Calculated properties

Cd3ZnSe4 (space group P-43m)
functional: PET-MAD-S 1.6 (machine-learned potential)
volume of the unit cell (8 atoms): 217.3 Å³

CdHgSSe (space group Pmm2)
functional: PET-MAD-S 1.6 (machine-learned potential)
unit-cell volume (4 atoms): 110.0 Å³

PbHg5Se6 (space group P3m1)
functional: MACE-MPA-0 (machine-learned potential)
unit-cell volume: 391.2 Å³
number of atoms in the cell: 12

HfZr2TiO8 (space group I-42m)
functional: DFT (r2SCAN)
conventional cell volume: 264.3 Å³
number of formula units Z: 2
volume per atom: 11.01 Å³